First-principles data

At the r²SCAN, Reuss's bound at 300 K level, BaGeF6 (R-3m) shows a r2SCAN-calculated K_Reuss at 300 K of 53 GPa.

At the r²SCAN, Reuss's bound at 300 K level, tetragonal Ca₂BeSi₂O₇ (P-42₁m) shows a r2SCAN-calculated K_Reuss at 300 K of 112.1 GPa.

At the r²SCAN, Reuss's bound at 300 K level, cubic HoPd₂Pb (Fm-3m) shows a r2SCAN-calculated K_Reuss at 300 K of 99.5 GPa.

According to r²SCAN, Reuss's bound at 300 K, tetragonal strontium disulfide (SrS₂) (P4/mbm) has a r2SCAN-calculated K_Reuss at 300 K of 49 GPa.